Calculated properties

formula	symmetry	case	method	remark	result
rhombohedral Cl6LiNa2Rh	R3, #146	uniaxial [0001] strain of -0.8%	r2SCAN meta-GGA	-	strain energy E_s 0.097 meV/atom; applied uniaxial stress (σ > 0 for tension) -0.160 GPa
orthorhombic Al2MgN4Si	Pmn2_1, #31	-	r2SCAN+rVV10	-	modulus of rigidity 122 GPa; modulus of elasticity in tension 305 GPa
tetragonal Cu3Pt	I4/mmm, #139	-	r2SCAN meta-GGA	-	first-neighbor distance r(Cu–Cu) 2.59 angstrom; nearest-neighbour bond length d(Pt–Cu) 2.59 angstrom
orthorhombic MnNbSi	Pnma, #62	double counting: fixed, bands: pbesol, kelvin: 600	PBEsol+DMFT at 600 K with a fixed double counting, paramagnetic	-	band gap of the paramagnetic state from DMFT 0.0 eV; largest screened local moment along one axis from paramagnetic DMFT 1.82 μ_B; maximum root-mean-square z component of the instantaneous local moment in DMFT 2.54 μ_B
orthorhombic Ga8Ho3Rh3	Immm, #71	-	r2SCAN meta-GGA	-	CIELAB lightness L* 77; CIE 1976 a* coordinate 2; color parameter b* 1; chroma (C*_ab) 2
tetragonal AgO2RbZn	I4mm, #107	-	BLYP	-	density of electronic states g(E) within roughly 0.2 eV on either side of the Fermi level 0.367 states/eV per atom
Ti2Ni3Si4	Cmce	-	r2SCAN+rVV10	-	volume 12.3 Å³/atom
orthorhombic SrN6(113)/cubic InAs(110)	-	-	r2SCAN+rVV10 with HSE06 band edges	-	valence band offset ΔE_v (positive if lower in the substrate) -2.24 eV; conduction band offset ΔE_c (positive if lower in the substrate) 2.38 eV
triclinic Li4O5W	P-1, #2	Mg substitutional on Li, 1a site at (0, 0, 0)	r2SCAN with HSE06 band edges	further charges may be stable	zero-phonon line for hole capture in charge state 0 3.96 eV; lattice relaxation energy for hole capture by the 0 charge state 1.07 eV; average phonon energy for hole capture in charge state 0 85 meV; lower-bound estimate of the Huang–Rhys parameter S for hole trapping in charge state 0 12.6; classical hole capture barrier (q = 0) 1.95 eV; photoluminescence peak energy for radiative recombination of a valence-band hole with the defect in charge state 0 2.89 eV
tetragonal HfMoTiZn	P4mm, #99	-	r2SCAN meta-GGA	-	average Hf Bader charge 1.09 e; average Ti Bader charge 1.13 e; average Mo Bader charge -1.24 e; average Zn Bader charge -0.98 e
trigonal Br6CdLiSc	P-31c, #163	-	r2SCAN+rVV10	-	m_h* (ab plane) 6.7 m_0; effective mass of holes in the c direction 1.0 m_0
trigonal Cd2MgS3	P3m1, #156	-	WC	-	conduction-band effective mass 0.16 m_0
BiCuOS	P4/nmm	-	r2SCAN meta-GGA	-	centroid of the Bi-projected phonon DOS 92 cm^-1; centroid of the Cu-projected phonon DOS 90 cm^-1; centroid of the O-projected phonon DOS 365 cm^-1; centroid of the S-projected phonon DOS 208 cm^-1
SrCoZn6	P4/mmm	-	PET-OMat-S (machine-learned potential)	-	volume 18.6 Å³/atom
(111) β-manganese pyrovanadate surface	C2/m, #12	O termination above O	r2SCAN+U	-	local magnetic moment of the topmost Mn atoms 3.99 μ_B
monoclinic N6NbY5	C2/m, #12	-	r2SCAN meta-GGA	-	position of the reflectivity dip 570 nm; dip reflectivity R_dip 10 %
monoclinic NbS4Se2Sn2	C2/m, #12	-	DFT-LDA	-	density of electronic states g(E) within roughly 0.4 eV on either side of the Fermi level 0.332 states/eV per atom
monoclinic AgIn2Zn2	C2/c, #15	-	r2SCAN meta-GGA	-	volume 20.2 Å³/atom
monoclinic Ba2Bi2O13Si4	C2/c, #15	at 600 kelvin	r2SCAN meta-GGA	-	median mean free path Λ of thermal energy carriers 7.0 nm; median phonon group velocity (heat-carrying modes) 2.0 km s⁻¹; median heat-carrier lifetime 3.1 ps
orthorhombic PrSe3Yb	Cmcm, #63	-	r2SCAN+rVV10	-	DOS at E_F 0.30 per eV per atom
tetragonal La2SnZn	P4/mmm, #123	-	r2SCAN meta-GGA	-	D(E_F) with spin-orbit interaction 0.60 per eV per atom
monoclinic HfK3Np2S6	C2/m, #12	-	r2SCAN+rVV10	-	net spin moment 0.00 μB per atom
triclinic GaPS3Se	P1, #1	S-on-Ga antisite defect	r2SCAN with HSE06 band edges	-	ZPL energy for electron capture by the 0 charge state 1.90 eV; d_FC (electron capture, initial charge state 0) 0.69 eV; mean phonon energy ħω for electron capture at q = 0 31 meV; classical barrier for electron capture by multiphonon emission at a center of charge 0 0.53 eV; free-to-bound emission peak (radiative electron capture, initial q = 0) 1.21 eV; photoluminescence linewidth at 300 K for recombination of a conduction-band electron with the defect in charge state 0 0.47 eV
tetragonal SnTe2 (tin ditelluride)	I4/mmm, #139	-	r2SCAN+rVV10	-	DOS at E_F 0.63 per eV per atom